{"formula": "SrAg2", "sg": "P6/mmm, hexagonal", "xc": "r²SCAN+rVV10", "unit cell volume [Å³]": 77.76, "number of formula units Z": 1}
{"formula": "LaAgBi2", "sg": "P4/nmm", "xc": "r²SCAN+rVV10", "unit cell volume [Å³]": 224.6, "number of formula units Z": 2}
{"formula": "Ge3ZrSn2O9", "sg": "Cmmm", "xc": "PBEsol", "unit cell volume [Å³]": 405.6, "number of atoms in the cell": 30}
{"formula": "Ta2AlB2", "sg": "Pmmn, orthorhombic", "xc": "r2SCAN", "unit cell volume [Å³]": 119.4, "number of atoms in the cell": 10}
{"formula": "thallium bismuth sulfide", "sg": "R3m, rhombohedral", "xc": "TM", "unit cell volume (hexagonal axes) [Å³]": 320.9, "number of formula units Z": 3}
{"formula": "NaNbO3", "sg": "Amm2", "xc": "r2SCAN", "unit cell volume [Å³]": 124.4, "number of formula units Z": 2}
{"formula": "zinc telluride", "sg": "R-3m, rhombohedral", "xc": "PET-OMAD-S+D3(BJ) (machine-learned potential)", "unit cell volume (hexagonal axes, Z = 6) [Å³]": 299.0}
{"formula": "Zn3S2Se", "sg": "P63mc, hexagonal", "xc": "PET-OMat-S (machine-learned potential)", "unit cell volume [Å³]": 256.0, "number of atoms in the cell": 12}
{"formula": "BaSr4S5", "sg": "R-3m, rhombohedral", "xc": "r²SCANh", "unit cell volume (hexagonal axes) [Å³]": 856.5, "number of atoms in the cell": 30}
{"formula": "LaCo2Al", "sg": "R-3m, rhombohedral", "xc": "HSE12s", "unit cell volume (hexagonal axes, Z = 3) [Å³]": 260.0}
{"formula": "CoPt7", "sg": "Fm-3m, cubic", "xc": "PBEsol", "unit cell volume (Z = 4) [Å³]": 467.3}
{"formula": "Ta2W2CN3", "sg": "Fmm2, orthorhombic", "xc": "WC", "unit cell volume (32 atoms) [Å³]": 335.9}
{"formula": "CuGa3(NO2)4(NO3)16", "sg": "C2, monoclinic", "xc": "r²SCAN+rVV10", "unit cell volume (160 atoms) [Å³]": 1944, "volume per atom [Å³]": 12.15}
{"formula": "Tl2Hf2O5", "sg": "P-1", "xc": "r2SCAN", "unit cell volume (18 atoms) [Å³]": 297.4}
{"formula": "Li2NiCo(PO4)2", "sg": "P21/m, monoclinic", "xc": "r²SCAN+U", "unit cell volume [Å³]": 279.2, "number of atoms in the cell": 28}
{"formula": "Tl3PbF5", "sg": "P4/nmm, tetragonal", "xc": "r²SCAN+rVV10", "unit cell volume [Å³]": 338.9, "number of formula units Z": 2}
{"formula": "D024 TiNi3", "xc": "vdW-DF-cx", "unit cell volume [Å³]": 181.3, "number of formula units Z": 4}
{"formula": "Al3N2P", "sg": "Imm2, orthorhombic", "xc": "PBEsol", "unit cell volume (Z = 2) [Å³]": 156.9}
{"formula": "Co5Pt4H", "sg": "I-4m2, tetragonal", "xc": "r2SCAN", "unit cell volume (20 atoms) [Å³]": 241.6}
{"formula": "CdZn3TeSSe2", "sg": "Amm2, orthorhombic", "xc": "PBEsol", "unit cell volume [Å³]": 388.6, "number of formula units Z": 2}
{"formula": "zinc-blende SiGe", "sg": "F-43m", "xc": "PET-OMAD-S (machine-learned potential)", "unit cell volume [Å³]": 169.6, "number of formula units Z": 4}
{"formula": "Zn3SSe2", "sg": "P3m1, trigonal", "xc": "PBE", "unit cell volume [Å³]": 134.6, "number of atoms in the cell": 6}
{"formula": "TaCr5", "sg": "Cmmm, orthorhombic", "xc": "PET-OMat-S (machine-learned potential)", "unit cell volume [Å³]": 152.6, "number of formula units Z": 2}
{"formula": "LaCo4Ni", "sg": "Cmmm, orthorhombic", "xc": "r2SCAN", "unit cell volume (Z = 2) [Å³]": 176.2}